Computed values

| Formula | Space group | System | Functional | Remark | Result |
|---|---|---|---|---|---|
| Li5OsO6 | C2/m | 189Os Mössbauer spectrum | r2SCAN | - | Os isomer shift relative to a ¹⁸⁹Ir source -1.93 mm/s |
| Sr2ZnSi2O7 | P-421m | F on O's site, site 4e at 0.36 0.86 0.74, in the growth that favours it most | r2SCAN with HSE06 band edges | - | formation energy in the +1 charge state with the Fermi level at the valence band maximum -2.34 eV; formation energy in the 0 charge state with the Fermi level at the valence band maximum 2.98 eV; formation energy in the -1 charge state with the Fermi level at the valence band maximum 7.43 eV |
| Ti2TaAl | P4/mmm, no. 123 | - | HSE12s | - | calculated Eg 0.00 eV |
| CsRb14Tl27 | P-62m, no. 189 | - | r2SCAN | - | principal component of the electric field gradient at the cesium site 11.2 ×10²¹ V/m²; asymmetry parameter of the electric field gradient at Cs 0.00; absolute value of the nuclear quadrupole coupling constant of cesium 0.932 MHz; highest nuclear quadrupole resonance frequency of cesium 0.200 MHz |
| SnF3(110) (Fm-3m) with a Tb2O2Te(103) (I4/mmm) overlayer | - | - | r2SCAN+rVV10 with HSE06 band edges | 4f levels left out | valence-band edge of the film above that of the substrate 1.76 eV; conduction-band edge of the film above that of the substrate -0.443 eV |
| VCo2Pt6 | C2/m, no. 12 | - | r2SCAN | - | N(EF) including spin-orbit coupling 0.75 per eV per atom; E_coh (SOC) 5.24 eV per atom |
| Cd2Zn3Te5 | I-4m2, no. 119 | - | MACE-MPA-0 (machine-learned potential) | - | softest optical mode frequency at q = 0 (negative if unstable) 30.26 cm-1 |
| Sn(CH3)2(SCN)2 | Pmmn | - | r2SCAN+rVV10 | - | E_hull 285 meV per atom; cohesive energy (E_coh) 4.28 eV per atom; mass per unit volume 2.18 g/cm^3; formation energy with SOC -0.013 eV per atom |